DFT results

formula  space group  theory  lowest optical phonon at the zone centre (negative if imaginary) [cm⁻¹]  mean linear thermal expansion coefficient at 300 K [10⁻⁶/K]  mean Grüneisen parameter at 300 K  heat capacity at constant pressure at 300 K [J/(mol K)]  entropy at 298.15 K [J/(mol K)]  measured
cubic TaHfWMo intermetallic  No. 216  r2SCAN  155.2  6.560  1.763  100.16  151.04  -
BiPO4  Cmcm  PBEsol  22.09  7.244  0.818  105.60  126.72  BiPO4 (monoclinic, P21/c): standard entropy 123 J/(mol K)